Computed values

tetragonal Sr2Ag3In4Ga in P-4m2 by r2SCAN meta-GGA → shortest Ag–In bond length 2.73 Å, shortest In–Ga bond length 2.78 Å, shortest Sr–Ag bond length 3.53 Å